DFT results

Sr6Al3GaAs8 (space group P1) | hybrid DFT (HSE06) | volume of the unit cell 485.9 Å³ | number of formula units Z 1
hexagonal RhAuO2 (space group #194) | DFT (r2SCAN) | conventional cell volume (Z = 2) 101.9 Å³
rhombohedral Al3Ga3InP7 (space group #160) | DFT-PBEsol | cell volume V (hexagonal axes) 881.2 Å³ | number of formula units Z 3 | volume per atom 20.98 Å³
orthorhombic Ni2MgCa2O6 (space group #38) | DFT (r2SCAN) | unit cell volume (Z = 4) 492.3 Å³